Simulation summary

crystal	space group	system	functional	result
YMo₂Ga₂	I4/mmm	-	DFT (r2SCAN)	unscreened Drude plasma frequency ħω_p 4.50 eV; lowest of the three principal unscreened plasma energies 3.02 eV; ħω of the lowest plasmon 16.99 eV; αs (opaque sample) 42 %; VLT (10 nm film) 14 %; bandwidth of hyperbolic dispersion 0.00 eV
TaMoCo₆	Pmm2	-	DFT (r2SCAN)	resistivity–mean free path product along the worst axis 48.9 ×10⁻¹⁶ Ω m²
PdTiO₄	Cmmm	-	DFT (r2SCAN)	reflectance at 450 nm 39 %; reflectance at 550 nm 36 %; reflectance at 633 nm 34 %; reflectance at 650 nm 33 %
CsYTe3O8	R-3	on the r2SCAN structure	r2SCAN0	calculated direct gap Eg^dir 5.72 eV
CsNdS₂	R-3m	-	r2SCAN and r2SCAN+rVV10	ωLO,max 282 cm^-1
Sr₄MnN₄	P-1	-	DFT (r2SCAN)	interstitial electron count per f.u. 0.27
(1-11)-oriented C₁₂H₁₂BIN₈Pb surface	P-1	terminated by H (out of BC₃NH₃) over C (out of C₂N₂H), H (out of NH), CH, H (out of PbCH₂), half a layer of N, PbCH (out of PbCH₂), C, C, N (out of NH), CN₂H (out of C₂N₂H), NH, C₂H, BC₃NH₂ (out of BC₃NH₃) and CN₂H₂I	r2SCAN+rVV10	E_CBM − ESS (lowest unoccupied surface state) 0.43 eV; direction-averaged surface stress (tensile positive) 0.0 N/m
MgRh₆GeAs₃	P-6m2	-	DFT (r2SCAN)	unscreened Drude plasma frequency ħω_p 2.97 eV; lowest of the three principal unscreened plasma energies 2.91 eV; ħω of the lowest plasmon 20.16 eV; αs (opaque sample) 47 %; VLT (10 nm film) 25 %; bandwidth of hyperbolic dispersion 0.00 eV
Zr₃Nb₃Ir₂	Pmm2	shear strain of +3.38% between the [100] and [001] directions	SOGGA11	density of electronic states g(E) within roughly 0.2 eV on either side of the Fermi level 0.855 states/eV per atom
Mg₃ZnHg₂S₄Se₂	P1	-	DFT (r2SCAN)	conduction-band effective mass 0.21 m_e
HfZrSi2O8	I-4m2	-	DFT (r2SCAN)	ωLO,max 1105 cm^-1
PdAuGa₄	I4₁/amd	-	DFT (r2SCAN)	resistivity–mean free path product along the worst axis 10.5 ×10⁻¹⁶ Ω m²